| formula | space group | functional | conventional cell volume [Å³] | number of atoms in the cell |
|---|---|---|---|---|
| Al6CuPt2 | I4/mmm, No. 139 | DFT-r2SCAN | 300.6 | 18 |